Zr30In5Bi18O in P-31m by r²SCAN -> elastic shear modulus 51 GPa, E-modulus 132 GPa
rhombohedral lithium neptunium sulfide (Li3NpS3) in R-3 by r²SCAN -> me* (∥ ab) 7.1 m_0, electron effective mass along c 31 m_0
Ca2RhVO6 in P21/c by r²SCAN -> first-neighbor distance r(V–O) 1.87 Å, first-neighbor distance r(Rh–O) 2.01 Å, first-neighbor distance r(Ca–O) 2.31 Å
rhombohedral silver yttrium indium iodide (Ag2YInI6) in R3 by r2SCAN+rVV10+SOC -> direction-averaged hole mass mh (harmonic mean) 1.354 m_0